Calculated properties

r²SCAN+U predicts that TiRuF6 [R-3] has a modulus of rigidity of 29.7 GPa, a modulus of elasticity of 62.5 GPa, a Poisson coefficient of 0.05, a crystal density of 4.19 g/cm3, a bulk modulus (K) of 19.6 GPa and an elastic anisotropy (universal index) of 5.8.
r²SCAN predicts that cubic InTaO₃ [Fd-3m] has a modulus of rigidity of 83 GPa and a modulus of elasticity of 209 GPa.
r²SCAN gives orthorhombic Ti₂FeB₂ [Cmmm] a modulus of rigidity of 157 GPa, a modulus of elasticity of 365 GPa, a Poisson coefficient of 0.16, a crystal density of 5.51 g/cm3, a bulk modulus (K) of 180 GPa and an elastic anisotropy (universal index) of 0.31.
r²SCAN gives monoclinic SrCa₃Ag [Cm] a modulus of rigidity of 8.4 GPa, a modulus of elasticity of 22.2 GPa, a Poisson coefficient of 0.32, a crystal density of 2.74 g/cm3, a bulk modulus (K) of 19.9 GPa and an elastic anisotropy (universal index) of 1.2.
r²SCAN gives triclinic Rh₁₃Al₂ [P-1] a modulus of rigidity of 132 GPa and a modulus of elasticity of 337 GPa.
r²SCAN+rVV10 gives LaYBi2 [R-3m] a modulus of rigidity of 33.0 GPa, a modulus of elasticity of 82.9 GPa, a Poisson coefficient of 0.26, a crystal density of 7.96 g/cm3, a bulk modulus (K) of 56.5 GPa and an elastic anisotropy (universal index) of 1.4.
r²SCAN gives orthorhombic Li₄V₂O₇ [P2₁2₁2₁] a modulus of rigidity of 21 GPa and a modulus of elasticity of 56 GPa.
r²SCAN gives rhombohedral Y₄Mg₃Al [R-3m] a modulus of rigidity of 32.5 GPa, a modulus of elasticity of 80.1 GPa, a Poisson coefficient of 0.23, a crystal density of 3.58 g/cm3, a bulk modulus (K) of 49.6 GPa and an elastic anisotropy (universal index) of 2.0.
r²SCAN predicts that ScRuAs [P-62m] has a modulus of rigidity of 89.4 GPa, a modulus of elasticity of 228 GPa, a Poisson coefficient of 0.27, a crystal density of 7.57 g/cm3, a bulk modulus (K) of 168 GPa and an elastic anisotropy (universal index) of 0.01.
r²SCAN gives SrLaPdPt [Amm2] a modulus of rigidity of 23.2 GPa, a modulus of elasticity of 61.3 GPa, a Poisson coefficient of 0.32, a crystal density of 8.40 g/cm3, a bulk modulus (K) of 56.0 GPa and an elastic anisotropy (universal index) of 0.43.
r²SCAN gives rhombohedral In₂Ta₃S₆ [R32] a modulus of rigidity of 26.4 GPa, a modulus of elasticity of 62.8 GPa, a Poisson coefficient of 0.19, a crystal density of 6.49 g/cm3, a bulk modulus (K) of 19.2 GPa and an elastic anisotropy (universal index) of 6.0.
r²SCAN gives Sc8GeAs3Te4 [R-3m] a modulus of rigidity of 51.1 GPa, a modulus of elasticity of 125 GPa, a Poisson coefficient of 0.23, a crystal density of 5.26 g/cm3, a bulk modulus (K) of 77.0 GPa and an elastic anisotropy (universal index) of 0.43.
r²SCAN predicts that YCo2P2 [P4/nmm] has a modulus of rigidity of 90.2 GPa, a modulus of elasticity of 229 GPa, a Poisson coefficient of 0.27, a crystal density of 6.50 g/cm3, a bulk modulus (K) of 166 GPa and an elastic anisotropy (universal index) of 0.17.
r²SCAN+rVV10 gives triclinic C₃₆H₃₀N₄ [P-1] a modulus of rigidity of 5.6 GPa, a modulus of elasticity of 14.3 GPa, a Poisson coefficient of 0.27, a crystal density of 1.30 g/cm3, a bulk modulus (K) of 10.0 GPa and an elastic anisotropy (universal index) of 2.1.
r²SCAN predicts that V4WRh [C2/m] has a modulus of rigidity of 97.8 GPa, a modulus of elasticity of 258 GPa, a Poisson coefficient of 0.32, a crystal density of 9.95 g/cm3, a bulk modulus (K) of 238 GPa and an elastic anisotropy (universal index) of 0.11.
r²SCAN+U predicts that triclinic Ni₆O₇ [P-1] has a modulus of rigidity of 93 GPa and a modulus of elasticity of 237 GPa.
r²SCAN gives Ti4Mo3Ir [Pmmm] a modulus of rigidity of 45.4 GPa, a modulus of elasticity of 127 GPa, a Poisson coefficient of 0.39, a crystal density of 9.06 g/cm3, a bulk modulus (K) of 198 GPa and an elastic anisotropy (universal index) of 0.60.
r²SCAN gives tetragonal YSc₅Al₄ [P4/mmm] a modulus of rigidity of 40.5 GPa, a modulus of elasticity of 102 GPa, a Poisson coefficient of 0.25, a crystal density of 3.31 g/cm3, a bulk modulus (K) of 69.1 GPa and an elastic anisotropy (universal index) of 3.6.
PBEsol predicts that monoclinic MoO₂ has a modulus of rigidity of 128 GPa and a modulus of elasticity of 334 GPa.
r²SCAN predicts that tetragonal Ba₂ScHO₃ [I4mm] has a modulus of rigidity of 43.5 GPa, a modulus of elasticity of 111 GPa, a Poisson coefficient of 0.27, a crystal density of 5.22 g/cm3, a bulk modulus (K) of 79.7 GPa and an elastic anisotropy (universal index) of 0.53.
r²SCAN gives orthorhombic LaZn₅Al₇ [Imm2] a modulus of rigidity of 29.8 GPa, a modulus of elasticity of 79.9 GPa, a Poisson coefficient of 0.34, a crystal density of 4.97 g/cm3, a bulk modulus (K) of 83.5 GPa and an elastic anisotropy (universal index) of 0.14.
r²SCAN gives tetragonal TiMnPt₆ [P4/mmm] a modulus of rigidity of 103 GPa, a modulus of elasticity of 270 GPa, a Poisson coefficient of 0.31, a crystal density of 17.6 g/cm3, a bulk modulus (K) of 241 GPa and an elastic anisotropy (universal index) of 0.28.
r²SCAN predicts that Pd6CuZn2 [Fmmm] has a modulus of rigidity of 51.4 GPa, a modulus of elasticity of 140 GPa, a Poisson coefficient of 0.36, a crystal density of 10.9 g/cm3, a bulk modulus (K) of 170 GPa and an elastic anisotropy (universal index) of 2.9.
r²SCAN predicts that triclinic DyMoO₄Br [P-1] has a modulus of rigidity of 20.5 GPa, a modulus of elasticity of 52.4 GPa, a Poisson coefficient of 0.27, a crystal density of 5.42 g/cm3, a bulk modulus (K) of 30.6 GPa and an elastic anisotropy (universal index) of 7.1.